r2SCAN meta-GGA gives GaTa4Si (space group P4/mcc) an energy above hull of 10 meV/atom, a cohesive energy of 7.02 eV/atom, a states at Fermi level of 0.54 per eV per atom, an unenhanced Sommerfeld coefficient of 7.56 mJ/(mol K²), a density of 13.88 g/cm³ and a formation energy with spin-orbit coupling of -0.485 eV/atom.